According to r2SCAN, ZnRb2Si2O6 [No. 20] has a K_0 of 58 GPa. At the r²SCAN+rVV10 level, ZB InP shows a K_0 of 71 GPa. In experiments on it, the bulk modulus is 71 GPa (cubic). According to r2SCAN, Ta3CoLu12O28 [No. 1] has a K_0 of 158 GPa. At the r2SCAN level, In3Ni2Mg2 [No. 12] shows a K_0 of 79 GPa. According to r2SCAN, NiCoMg2La6 [No. 87] has a K_0 of 36 GPa. According to r2SCAN, BaTl2O2 [No. 166] has a K_0 of 29 GPa. According to r²SCAN+rVV10, C12H10BiI3N2 [P-1] has a K_0 of 16 GPa. According to r2SCAN, KAu3Cd2 [Cmcm] has a K_0 of 46 GPa.